Calculated properties

- Ba3AlN3 [P2_1/c], temperature: 900, bands: hse06, carriers: electrons, doping: 19: AMSET without the carriers' screening of phonons (r2SCAN's bands fitted to HSE06's, with spin-orbit coupling) μn at 900 K from AMSET 1 cm²/Vs, second-best-axis μn at 900 K computed with AMSET 1 cm²/Vs, fraction of electron scattering due to polar phonons in the pure crystal at 900 K 94 %, 1/τ_POP (electrons, pure crystal, 900 K) 733.7 per ps, μe (n = 10¹⁹ cm⁻³, 900 K, AMSET) 1 cm²/Vs, AMSET n-type conductivity at 900 K for n = 10¹⁹ cm⁻³ 1 S/cm